We ran r²SCAN on ZrIr₂Pd (space group P4/mmm) and found that its volume of the unit cell is 62.40 Å³ and its number of formula units Z is 1.

We ran BEEF-vdW on CsRbK₂Cl₄ (space group P2/m) and found that its volume of the unit cell (8 atoms) is 299.9 Å³.

When RbAgAlF₆ (space group C2) is calculated with GGA-PBEsol, the volume of the unit cell is 306.4 Å³ and the number of atoms in the cell is 18.

When Ti3RePt (space group I4mm) is calculated with GGA-PBEsol, the volume of the unit cell is 151.6 Å³ and the number of formula units Z is 2.